Simulation summary

Calculations on CaMg2Au6 (Immm) with r2SCAN yield a DOS at the Fermi level of 0.33 per eV per atom.
With r²SCAN+rVV10, we obtain for NH4HCO2 (Pc) a C 2p PDOS per atom integrated over occupied states of 2.0, a mean energy of the filled carbon 2p states measured from the valence band edge of -5.46 eV, a H 1s PDOS per atom integrated over occupied states of 0.5, a mean energy of the filled hydrogen 1s states measured from the valence band edge of -6.56 eV, an O 2p PDOS per atom integrated over occupied states of 4.7 and a mean energy of the filled oxygen 2p states measured from the valence band edge of -2.47 eV.
With r2SCAN, we obtain for Ca2Cu3AgAs4 (P-4m2) an As 4p PDOS per atom integrated over occupied states of 4.2 and an occupied As 4p band centre relative to EF of -3.48 eV.
With r²SCAN+rVV10, we obtain for Na3Mn2PaTe6 (C2/m) an energy separation to the next valence band of the same spin of 0.10 eV.
Calculations on Ba3Ag4Zn4 (Immm) with r2SCAN yield a plasma energy of 3.61 eV, a Fermi velocity vF (rms) of 4.67 ×10⁵ m/s, an interconnect figure of merit ρλ of 19.6 ×10⁻¹⁶ Ω m², a plasma frequency along the direction where it is lowest of 3.45 eV, an ωp,max of 3.80 eV and a ρλ along the most favorable axis of 17.9 ×10⁻¹⁶ Ω m².
Calculations on Hf2NiZn (P4/mmm) with r2SCAN yield a principal EFG component Vzz at the Hf site of -0.69 ×10²¹ V/m², an EFG asymmetry parameter η at the Hf site of 0.00, an unsigned quadrupole coupling constant (QCC) of Hf of 56.3 MHz, a highest nuclear quadrupole resonance frequency of hafnium of 12.1 MHz, a principal EFG component Vzz at the Ni site of -1.40 ×10²¹ V/m² and an EFG asymmetry parameter η at the Ni site of 0.00.
With r²SCAN+rVV10, we obtain for Bi3O2Se3 (I4/mmm) a volume of 22.6 Å3/atom.
With LDA, we obtain for RbAg2Cl3(010) surface (Immm) (8.2 Å thick film) (remark: doubtful: it includes the strain energy of another functional's geometry) a surface formation energy of 0.27 J/m^2.
Calculations on Ba8AuO2 (C2/m) with r²SCAN+rVV10 yield an energy above the convex hull of 24 meV/atom, an E_coh per atom of 3.64 eV per atom, a density of 3.95 g cm⁻³ and a formation energy per atom including spin-orbit coupling of -1.151 eV per atom.
Calculations on an interstitial H atom in LaMg3Bi3 (R-3) (growth conditions giving the lowest defect formation energy) with r²SCAN+rVV10 with HSE06 band edges yield an E_f(q = +1, EF = E_VBM) of 1.53 eV, an E_f(q = 0, EF = E_VBM) of 1.51 eV, an E_f(q = -1, EF = E_VBM) of 1.52 eV and an E_f(q = -2, EF = E_VBM) of 2.81 eV.
With PBEsol, we obtain for Ti2MnGa5 (P4/mmm) a formation enthalpy of -0.40 eV per atom.
With r2SCAN, we obtain for Y2Pd5Ge3 (Cmc21) a volume of 17.6 Å3/atom.